Computed values

Q: What does r²SCAN give for GdO2 (C2/m)?
A: The molar heat capacity at constant volume at 50 K is 10.2 J/(mol K), the molar heat capacity at constant volume at 100 K is 27.3 J/(mol K), the molar heat capacity at constant volume at 200 K is 50.1 J/(mol K), the molar heat capacity at constant volume at 298 K is 60.6 J/(mol K), the molar heat capacity at constant volume at 600 K is 70.5 J/(mol K) and the molar heat capacity at constant volume at 1000 K is 73.2 J/(mol K).

Task: estimate the r²SCAN result for BaNpO4(OH)·H2O (P-1).
Answer: molar heat capacity at constant volume at 50 K 45 J/(mol K), molar heat capacity at constant volume at 100 K 95 J/(mol K), molar heat capacity at constant volume at 200 K 152 J/(mol K), molar heat capacity at constant volume at 298 K 184 J/(mol K), molar heat capacity at constant volume at 600 K 224 J/(mol K) and molar heat capacity at constant volume at 1000 K 243 J/(mol K)

Task: estimate the r2SCAN+rVV10 result for ordered InAs0.875P0.125 (F-43m).
Answer: vibrational entropy S_vib at T = 50 K 12.0 J/(mol K), vibrational entropy S_vib at T = 100 K 29.6 J/(mol K), vibrational entropy S_vib at T = 200 K 56.8 J/(mol K), vibrational entropy S_vib at T = 298 K 75.2 J/(mol K), vibrational entropy S_vib at T = 600 K 109.0 J/(mol K) and vibrational entropy S_vib at T = 1000 K 134.2 J/(mol K)

Q: What does r²SCAN give for EuRhIr (Imma)?
A: The formation energy relative to the convex hull is 0.0 meV atom⁻¹, the energy of cohesion is 5.47 eV per atom, the total density of states (TDOS) at EF is 1.57 per eV per atom, the γ_bare is 11.07 mJ/(mol K²), the crystallographic density Dx is 13.52 g/cm3 and the energy of formation including the spin-orbit interaction is -0.571 eV per atom.

Q: What does r²SCAN give for Ta2Co3Ni3 (Pmmm)?
A: The formation energy relative to the convex hull is 35 meV atom⁻¹, the energy of cohesion is 5.70 eV per atom, the total density of states (TDOS) at EF is 0.53 per eV per atom, the γ_bare is 9.92 mJ/(mol K²), the crystallographic density Dx is 12.53 g/cm3 and the energy of formation including the spin-orbit interaction is -0.202 eV per atom.

Q: What does r²SCAN give for SrTiTeO6 (P312)?
A: The molar heat capacity at constant volume at 50 K is 27.9 J/(mol K), the molar heat capacity at constant volume at 100 K is 67.5 J/(mol K), the molar heat capacity at constant volume at 200 K is 128.7 J/(mol K), the molar heat capacity at constant volume at 298 K is 165.6 J/(mol K), the molar heat capacity at constant volume at 600 K is 206.1 J/(mol K) and the molar heat capacity at constant volume at 1000 K is 217.8 J/(mol K).

Q: What does r²SCAN give for Ti7GaN2 (Fm-3m)?
A: The formation energy relative to the convex hull is 71 meV atom⁻¹, the energy of cohesion is 5.47 eV per atom, the total density of states (TDOS) at EF is 0.74 per eV per atom, the γ_bare is 17.4 mJ/(mol K²) and the crystallographic density Dx is 5.11 g/cm3.

Task: estimate the r2SCAN+rVV10 result for AuSb3 (R-3m).
Answer: formation energy relative to the convex hull 43 meV atom⁻¹, energy of cohesion 3.05 eV per atom, total density of states (TDOS) at EF 0.45 per eV per atom, γ_bare 4.28 mJ/(mol K²), crystallographic density Dx 9.15 g/cm3 and energy of formation including the spin-orbit interaction 0.000 eV per atom

Q: What does r²SCAN give for Ta7Al6 (R-3m)?
A: The formation energy relative to the convex hull is 75 meV atom⁻¹, the energy of cohesion is 6.19 eV per atom, the total density of states (TDOS) at EF is 0.54 per eV per atom, the γ_bare is 16.5 mJ/(mol K²), the crystallographic density Dx is 11.05 g/cm3 and the energy of formation including the spin-orbit interaction is -0.258 eV per atom.

Task: estimate the PBEsol+DMFT result for a (110) slab of Co2PtNi2 (I4/mmm) (7.3 Å thick).
Answer: electronic specific heat coefficient 115.60 mJ/(mol K²)

Q: What does r²SCAN give for Na2BaMg(PO4)2 (P-3)?
A: The vibrational entropy S_vib at T = 50 K is 20 J/(mol K), the vibrational entropy S_vib at T = 100 K is 76 J/(mol K), the vibrational entropy S_vib at T = 200 K is 186 J/(mol K), the vibrational entropy S_vib at T = 298 K is 276 J/(mol K), the vibrational entropy S_vib at T = 600 K is 472 J/(mol K) and the vibrational entropy S_vib at T = 1000 K is 637 J/(mol K).

Task: estimate the r²SCAN result for G-phase Ti6Ni16Ge7.
Answer: formation energy relative to the convex hull 30 meV atom⁻¹, energy of cohesion 4.97 eV per atom, total density of states (TDOS) at EF 0.59 per eV per atom, γ_bare 40.3 mJ/(mol K²) and crystallographic density Dx 8.01 g/cm3

Q: What does r²SCAN give for Sc2CoB6 (Pbam)?
A: The formation energy relative to the convex hull is 0.0 meV atom⁻¹, the energy of cohesion is 6.30 eV per atom, the total density of states (TDOS) at EF is 0.24 per eV per atom, the γ_bare is 5.04 mJ/(mol K²) and the crystallographic density Dx is 4.34 g/cm3.

Task: estimate the r²SCAN result for Zr3NiPdPtAl3 (P-6).
Answer: formation energy relative to the convex hull 2 meV atom⁻¹, energy of cohesion 5.57 eV per atom, total density of states (TDOS) at EF 0.27 per eV per atom, γ_bare 5.67 mJ/(mol K²), crystallographic density Dx 7.71 g/cm3 and energy of formation including the spin-orbit interaction -0.873 eV per atom

Task: estimate the r²SCAN result for TiRhCuSn (F-43m).
Answer: formation energy relative to the convex hull 52 meV atom⁻¹, energy of cohesion 4.79 eV per atom, total density of states (TDOS) at EF 0.13 per eV per atom, γ_bare 1.24 mJ/(mol K²), crystallographic density Dx 9.01 g/cm3 and energy of formation including the spin-orbit interaction -0.472 eV per atom

Q: What does r²SCAN give for ScFe2BP (I4mm)?
A: The formation energy relative to the convex hull is 143 meV atom⁻¹, the energy of cohesion is 5.27 eV per atom, the total density of states (TDOS) at EF is 0.41 per eV per atom, the γ_bare is 4.80 mJ/(mol K²) and the crystallographic density Dx is 5.48 g/cm3.

Q: What does a learned potential, quasi-harmonic to first order, at constant pressure, on a structure that the potential relaxed and DFT didn't give for alpha-B2O3 (P3121)?
A: The constant-pressure heat capacity at 300 K from a machine-learning potential is 62.0 J/(mol K).
Experiment gives it a heat capacity of 62.93 J/(mol K) (α (hexagonal), single crystal).

Task: estimate the r²SCAN result for Hf4InC2P (P-6m2).
Answer: formation energy relative to the convex hull 47 meV atom⁻¹, energy of cohesion 6.82 eV per atom, total density of states (TDOS) at EF 0.36 per eV per atom, γ_bare 6.80 mJ/(mol K²), crystallographic density Dx 11.18 g/cm3 and energy of formation including the spin-orbit interaction -1.015 eV per atom

Task: estimate the PBEsol+DMFT result for NbPt3Se6Te2 (P3m1).
Answer: electronic specific heat coefficient 17.76 mJ/(mol K²)

Task: estimate the r²SCAN result for Ir5Pt (Cmmm).
Answer: formation energy relative to the convex hull 46 meV atom⁻¹, energy of cohesion 6.84 eV per atom, total density of states (TDOS) at EF 1.03 per eV per atom, γ_bare 14.58 mJ/(mol K²), crystallographic density Dx 22.24 g/cm3 and energy of formation including the spin-orbit interaction 0.051 eV per atom

Task: estimate the PBEsol+DMFT result for a (100) slab of ScNiAlN (P4/nmm) (8.3 Å thick).
Answer: electronic specific heat coefficient 5.712 mJ/(mol K²)

Task: estimate the PBEsol+DMFT result for CrV2S6 (C2/m).
Answer: electronic specific heat coefficient 15.732 mJ/(mol K²)

Q: What does r²SCAN give for Mg5Ni6Si (Immm)?
A: The formation energy relative to the convex hull is 86 meV atom⁻¹, the energy of cohesion is 3.64 eV per atom, the total density of states (TDOS) at EF is 0.58 per eV per atom, the γ_bare is 16.3 mJ/(mol K²) and the crystallographic density Dx is 5.28 g/cm3.

Task: estimate the r²SCAN result for PuCdPN (R-3m).
Answer: formation energy relative to the convex hull 121 meV atom⁻¹, energy of cohesion 4.00 eV per atom, total density of states (TDOS) at EF 0.18 per eV per atom, γ_bare 1.64 mJ/(mol K²), crystallographic density Dx 8.96 g/cm3 and energy of formation including the spin-orbit interaction -0.906 eV per atom